Within r²SCAN, ordered Cd0.25Hg0.75S0.25Se0.25Te0.5 in Amm2, #38 is found to have a mean distance from Cd to its 4 nearest neighbours of 2.719 Å.